First-principles data

## calcium hafnate (CaHfO3) (R-3c), holes
HSE06 with spin–orbit coupling results
(S²σ/τ)_max at T = 300 K: 14 ×10¹⁰ W/(m K² s)
(S²σ/τ)_max at T = 600 K: 35 ×10¹⁰ W/(m K² s)
(S²σ/τ)_max at T = 900 K: 50 ×10¹⁰ W/(m K² s)

## NaYS2 (R-3m), holes
HSE06 with spin–orbit coupling results
maximum power factor per unit relaxation time (PF/τ) for Seebeck magnitudes ≥ 100 μV/K at 300 K: 15 ×10¹⁰ W/(m K² s)